{"compound": "SrAuScSe₃", "space_group": "Cmcm, no. 63", "method": "r2SCAN + SOC", "E_g (r2SCAN+SOC) [eV]": 1.14}
{"compound": "rhombohedral CsGeCl3", "space_group": "R3m", "method": "r2SCAN + SOC", "E_g (r2SCAN+SOC) [eV]": 1.93}